Calculated properties

Li$_{4}$MnNb$_{2}$O$_{12}$W (P1) | r2SCAN+U | electron density of states mass 1.7 m_e | effective density of conduction states at 300 K 5.4e+19 per cm³ | distance to the next conduction band of its spin 0.03 eV | hole mass 5.3 m_e | hole density of states mass 5.8 m_e | effective density of valence states at 300 K 3.5e+20 per cm³
Lu$_{7}$O$_{12}$Y (I2$_{1}$2$_{1}$2$_{1}$) | r2SCAN | electron density of states mass 0.45 m_e | effective density of conduction states at 300 K 7.7e+18 per cm³ | distance to the next conduction band 0.87 eV | hole mass 4.1 m_e | hole density of states mass 5.9 m_e | effective density of valence states at 300 K 3.6e+20 per cm³
CdClK$_{4}$O$_{15}$V$_{5}$ (P4) | r2SCAN | electron density of states mass 10 m_e | effective density of conduction states at 300 K 8.1e+20 per cm³ | distance to the next conduction band 1.02 eV | hole mass 4.9 m_e | hole density of states mass 9.2 m_e | effective density of valence states at 300 K 7e+20 per cm³
As$_{3}$SbSe$_{6}$ (P2$_{1}$/m) | r2SCAN+rVV10 | electron density of states mass 0.58 m_e | effective density of conduction states at 300 K 1.1e+19 per cm³ | distance to the next conduction band 0.21 eV | hole mass 0.68 m_e | hole density of states mass 1.5 m_e | effective density of valence states at 300 K 4.6e+19 per cm³
AgN3O4 (Pbca) | r2SCAN | electron density of states mass 5.7 m_e | effective density of conduction states at 300 K 3.4e+20 per cm³ | distance to the next conduction band 0.00 eV | hole mass 6.2 m_e | hole density of states mass 9.9 m_e | effective density of valence states at 300 K 7.8e+20 per cm³
CeNbO4 (C2/c) | r2SCAN+U | electron density of states mass 2.4 m_e | effective density of conduction states at 300 K 9.5e+19 per cm³ | distance to the next conduction band of its spin 0.00 eV | distance to the conduction bottom of the other spin 0.07 eV | hole mass 24 m_e | hole density of states mass 9.6 m_e
CaCd$_{2}$F$_{9}$Rb$_{3}$ (P$\bar{3}$m1) | r2SCAN | electron density of states mass 0.53 m_e | effective density of conduction states at 300 K 9.7e+18 per cm³ | distance to the next conduction band 2.65 eV | hole mass 2.5 m_e | hole density of states mass 11 m_e | effective density of valence states at 300 K 9.7e+20 per cm³
KLiSeO$_{3}$·2H$_{2}$O (P1) | r2SCAN | electron density of states mass 2.1 m_e | effective density of conduction states at 300 K 7.8e+19 per cm³ | distance to the next conduction band 0.34 eV | hole mass 5.0 m_e | hole density of states mass 11 m_e | effective density of valence states at 300 K 9.5e+20 per cm³
O$_{6}$TeY$_{2}$ (P2$_{1}$2$_{1}$2$_{1}$) | r2SCAN | electron density of states mass 0.61 m_e | effective density of conduction states at 300 K 1.2e+19 per cm³ | distance to the next conduction band 0.42 eV | hole mass 19 m_e | hole density of states mass 21 m_e | effective density of valence states at 300 K 2.4e+21 per cm³
Ag$_{2}$Al$_{6}$F$_{34}$Sr$_{7}$ (C2/m) | r2SCAN | electron density of states mass 1.1 m_e | effective density of conduction states at 300 K 2.8e+19 per cm³ | distance to the next conduction band 1.92 eV | hole density of states mass 16 m_e | effective density of valence states at 300 K 1.7e+21 per cm³ | distance to the next valence band 0.04 eV
Co$_{3}$Cs$_{2}$F$_{12}$Pb (P$\bar{1}$) | r2SCAN+U | electron density of states mass 11 m_e | effective density of conduction states at 300 K 9.2e+20 per cm³ | distance to the next conduction band of its spin 0.07 eV | distance to the conduction bottom of the other spin 0.02 eV | hole mass 9.2 m_e | hole density of states mass 6.3 m_e
F$_{6}$InTa (R$\bar{3}$m) | r2SCAN | electron density of states mass 8.2 m_e | effective density of conduction states at 300 K 5.9e+20 per cm³ | distance to the next conduction band 0.01 eV | hole mass 1.6 m_e | hole density of states mass 1.5 m_e | effective density of valence states at 300 K 4.5e+19 per cm³